DFT results

La2MgSb4 [Pccm] by DFT (r2SCAN) → unit cell volume (Z = 2) 434.0 Å³
tin monocarbide [R3m, no. 160] by SG4 → cell volume (hexagonal axes, Z = 87) 2752 Å³
NiAgCu₃ [Imm2, no. 44] by hybrid DFT (HSE06) → unit cell volume 128.2 Å³, number of formula units Z 2, volume per atom 12.82 Å³
BaCuGe₃ [I4mm, no. 107] by MACE-MPA-0 (machine-learned potential) → cell volume V (Z = 2) 220.4 Å³